Simulation summary

Ru3Ca2O8 [C2/m, monoclinic]; r2SCAN; G: 47.5 GPa; Young's modulus of elasticity: 128 GPa; Poisson ratio: 0.34; crystallographic density Dx: 5.11 g cm⁻³; bulk modulus B: 134 GPa; universal anisotropy index (5G_V/GR + KV/KR − 6): 0.60
SrYBO4 [P21/m]; r2SCAN; energy spacing of the two uppermost valence bands: 0.26 eV